compound	space group	method	remark	result
Bi₂ErSe₆Tl₃	C2/m	HSE	4f levels left out	calculated bandgap 1.19 eV
La₂LiP₃Rh₄	P4̄m2	r²SCAN	-	Im ε_inter at ħω = 0.5 eV 29; Im ε_inter at ħω = 0.75 eV 31; Im ε_inter at ħω = 1 eV 31; Im ε_inter at ħω = 1.25 eV 30; Im ε_inter at ħω = 1.5 eV 24; Im ε_inter at ħω = 2 eV 14
AgAuZr₆	Pm3̄	r²SCAN	-	elastic constant C11 209 GPa; elastic constant C12 67.1 GPa; elastic constant C44 34.8 GPa
C10H8O5	P-1	r2SCAN+rVV10	-	ΔHf -0.41 eV atom⁻¹
Al₆Sc₅Zr	Immm	r²SCAN	-	intraband plasma frequency 2.82 eV; vF,rms 3.62 ×10⁵ m/s; ρ0λ product 24.9 ×10⁻¹⁶ Ω m²; ħω_p,min 2.42 eV; ωp,max 3.05 eV; ρ × λ (best axis) 21.8 ×10⁻¹⁶ Ω m²
C₄GePbSi₄	Cm	r2SCAN+SOC	-	N(E) within ~0.2 eV of EF 0.123 states/eV per atom
MgRhZn	Amm2	r²SCAN	-	bulk resistivity times mean free path along the axis where the product is largest 23.1 ×10⁻¹⁶ Ω m²
RuTi₂V₃	R3̄m	r²SCAN	-	reflectivity (450 nm) 58 %; reflectivity (550 nm) 60 %; reflectivity (633 nm) 68 %; reflectivity (650 nm) 68 %
Ba3SrSi2	Pmc21	r2SCAN+SOC	The undoped crystal's own electrons and holes change the coefficient by 10 μV/K or more up to 10¹⁹ per cm³ at 600 K and up to 10²⁰ at 900 K, and the second set's often at heavier doping and lower temperature too. Those values, of which some even have their sign reversed, hang on the gap, and on giving electrons and holes the same relaxation time. r2SCAN usually makes a gap too narrow. HSE06 gives these bands a gap of 0.60 eV	undoped electrical conductivity over relaxation time along the a axis at 300 K 0.00062 ×10¹⁸ per Ω m s; undoped electrical conductivity over relaxation time along the a axis at 600 K 0.089 ×10¹⁸ per Ω m s; undoped electrical conductivity over relaxation time along the a axis at 900 K 0.58 ×10¹⁸ per Ω m s; intrinsic σ/τ along b at 300 K 0.00031 ×10¹⁸ per Ω m s; intrinsic σ/τ along b at 600 K 0.058 ×10¹⁸ per Ω m s; intrinsic σ/τ along b at 900 K 0.46 ×10¹⁸ per Ω m s
K₃SSe₂	P6̄2m	HSE	-	calculated Eg (direct) 2.23 eV; calculated SOC-corrected band gap 1.59 eV; calculated min. direct gap (incl. SOC) 2.12 eV
Ni(VO)2(PO4)2·4H2O	I4/m	HSE	-	calculated bandgap 3.88 eV
RhSn₂Sr	Cmcm	r²SCAN	-	volume per atom 25.8 Å3/atom